Crystal & Symmetry & Functional & Remark & Result \\
\hline
Ga5AlN2P4 & P3m1 & DFT-PBEsol & without LO-TO splitting & top optical phonon 616 cm⁻¹ \\
BiTeCl/WSeS heterobilayer & - & r²SCAN+rVV10 & - & binding energy 12.3 meV/Å²; spacing 3.32 Å; interface dipole 0.00414 eV \\
Sc$_{4}$ZrCo$_{5}$ intermetallic & P4/mmm, tetragonal & DFT-r2SCAN & - & bulk modulus 107 GPa \\
C7H11NNiO8 & P-1 & r²SCAN+U+rVV10 & - & hole mass (at 6° from b) 16 m_e \\
beta-SeO2 & Pmc21 & r²SCAN+rVV10 & - & highest mode slope -3.1 cm-1/GPa; highest mode Gruneisen parameter -0.09; least Gruneisen parameter of modes from 50 cm-1 -0.12; bulk modulus 27 GPa \\
HgCd$_{4}$S$_{4}$Te & Cm, monoclinic & DFT-r2SCAN & - & mean electron mass 0.10 electron masses \\
cobalt tungsten chloride (CoW$_{2}$Cl$_{10}$) & Cc, monoclinic & r²SCAN+U+rVV10 & - & Curie temperature 15 K; mean field temperature 74 K; Curie Weiss temperature -47 K; magnon bandwidth 34 meV \\
Pa2SBr2 & R-3m & r²SCAN+rVV10 & - & sizes of spin moments (with spin-orbit coupling, Pa) 0.82 μB \\